Simulation summary

At the r2SCAN meta-GGA level, Pd2PtTe4 (space group C2/m) shows a real part of the dielectric function at 633 nm of -12 and an imaginary permittivity ε″ at 633 nm of 15.

At the r2SCAN meta-GGA level, CuZrMg2 (space group P4mm) shows a real part of the dielectric function at 633 nm of 1.2 and an imaginary permittivity ε″ at 633 nm of 19.